Task: estimate the DFT-r2SCAN result for CaGeO3 perovskite in Pnma (remark: without LO-TO splitting).
Answer: highest optical phonon frequency at Γ 794 cm-1

Q: What does SevenNet-l3i5 (machine-learned potential) give for MgLa2 in Cmcm (+1% biaxial strain in the (001) plane) (remark: without LO-TO splitting)?
A: The highest optical phonon frequency at Γ is 165 cm-1.